Formula; Symmetry; System; Functional; Remark; Result
Fe4CoSn; P4/mmm; -; DFT-r2SCAN; -; "density 8.55 g/cm³; energy above competing phases 204 meV/atom; cohesive energy 4.33 eV/atom; states at Fermi level 0.59 per eV per atom"
Ni2AgSn6; C2/m; -; DFT-r2SCAN; -; "density 8.007 g/cm³; mean distance to the nearest neighbour 2.665 Å; lattice constant a 12.94 Å; lattice constant b 4.189 Å; lattice constant c 9.142 Å; β of the conventional cell 128.3 °"
perovskite lanthanum lutetium oxide; -; -; DFT-r2SCAN; -; "density 8.21 g/cm³; energy above competing phases -12 meV/atom; cohesive energy 7.14 eV/atom"
FeIn2GaO6; Pmma; -; r2SCAN+U+rVV10; -; "density 6.47 g/cm³; energy above competing phases 8 meV/atom"
Y2CrTeO8; Cmmm; -; DFT-r2SCAN; -; "density 5.284 g/cm³; mean distance to the nearest neighbour 1.951 Å; lattice constant a 6.762 Å; lattice constant b 7.048 Å; lattice constant c 6.401 Å; mean distance from the Y site to its 6 nearest neighbours 2.234 Å"
ZnZrN2; R-3m; -; DFT-r2SCAN; -; "density 6.77 g/cm³; energy above competing phases 106 meV/atom; cohesive energy 5.20 eV/atom"
PbSiF6; P-1; -; r2SCAN+rVV10; -; "density 5.99 g/cm³; energy above competing phases 12 meV/atom; cohesive energy 4.81 eV/atom"
Ca15Cu16FeO32; I4/mmm; -; r2SCAN+U; -; "density 4.90 g/cm³; energy above competing phases 43 meV/atom"
Ba2HfNbTe6; P2_1/c; -; DFT-r2SCAN; -; "density 6.55 g/cm³; energy above competing phases 76 meV/atom; cohesive energy 4.28 eV/atom; states at Fermi level 0.18 per eV per atom"
PaB12; Fm-3m; -; r2SCAN+rVV10; -; "density 5.70 g/cm³; energy above competing phases -61 meV/atom; cohesive energy 6.65 eV/atom; states at Fermi level 0.27 per eV per atom"
Y8Ir8Si4B; P-1; no spin; DFT-r2SCAN; -; "density 9.46 g/cm³; cohesive energy 6.43 eV/atom; states at Fermi level 0.657 per eV per atom"
amorphous Ti54Nb26W20 oxide; -; -; r2SCAN+rVV10; a learned potential made the glass; "density 4.582 g/cm³; Young's modulus 81.126 GPa; mean coordination of the cations 5.423; mean bond length 1.914 Å; formation energy -2.902 eV/atom"
Cu2HgSn2O4; C2/m; -; r2SCAN+rVV10; -; "density 8.71 g/cm³; energy above competing phases 76 meV/atom; cohesive energy 4.26 eV/atom; states at Fermi level 0.10 per eV per atom"
Ni3RhPt2; P3m1; -; DFT-r2SCAN; -; "density 14.13 g/cm³; mean distance to the nearest neighbour 2.526 Å; lattice constant a 2.665 Å; lattice constant c 12.79 Å; mean distance from the Ni site to its 12 nearest neighbours 2.579 Å"
HfCu2; Cmme; no spin; DFT-r2SCAN; -; "density 11.36 g/cm³; cohesive energy 4.85 eV/atom; states at Fermi level 0.538 per eV per atom"
CrMn2FeN; P4/mmm; -; DFT-r2SCAN; -; density 6.38 g/cm³